DFT results

CsBaIrH6 in F-43m; r²SCAN; net magnetic moment per formula unit 0.00 μB
Na2Co12P7 in P-6; r²SCAN; magnetic moment 5.2 μB per formula unit
CdSnBr6 in R-3; r²SCAN; magnetic moment 0.00 μB/formula unit
MnFeCo3Ni3 in Pmmm; LDA (remark: doubtful; another spin order may be lower); total spin moment 8.18 μB per formula unit
Cu3FeCr8Se16 in P-4m2; r²SCAN; magnetic moment 17.69 μB/formula unit
MgFeIrSn in F-43m; optB86b-vdW+SOC; net magnetic moment 0.22 μB/formula unit
Pd3Ni7 in C2/m; PBEsol; magnetic moment 5.70 μB per formula unit
LiSrAs in P4/nmm; PBE; total magnetic moment 0.00 μB per formula unit
FeCo6Pt3 in C2/m; r²SCAN; total magnetic moment 15.74 μB/formula unit
tin(II) sulfide (SnS) in C2; r2SCAN+rVV10; net magnetic moment per formula unit 0.00 μB
CuMo17N36 in R3m; r²SCAN (remark: the magnetic order is undecided); total spin moment per formula unit 1.00 μB
SrCrO2 in P4/mmm; r2SCAN+U; net moment per formula unit 0.00 μB
Cs3As2I9 in P-3m1; r2SCAN+rVV10; magnetic moment 0.00 μB/formula unit
FrAmW2O8 in P-1; r2SCAN+U; net moment per formula unit 6.0 μB
TlCuI2 in I4/mcm; HSE06+D3; magnetic moment 0.00 μB/formula unit
Fe4Ir in I4/m; r²SCAN; magnetic moment 12.01 μB per formula unit
PbGaPuO5 in C2/c; r²SCAN; net moment 3.00 μB/formula unit
dolerophanite (copper oxysulfate); MS2; net moment 0.00 μB/formula unit
Ni2In-type dicobalt germanide; r²SCAN; net moment 0.00 μB/formula unit
MnCuGa in P-62m; vdW-DF-cx (remark: other calculations of this phase find no net moment); net moment per formula unit 3.15 μB
BaSrP4N8 in Imm2; r²SCAN; magnetic moment 0.00 μB per formula unit
cubic Laves phase YCo2 in Fd-3m; r²SCAN; net magnetic moment per formula unit 2.00 μB
Bi2OF4 in P21/m; r2SCAN+rVV10; net moment 0.00 μB/formula unit
CrSnO4 in P2_1/c; r²SCAN; net moment 2.00 μB per formula unit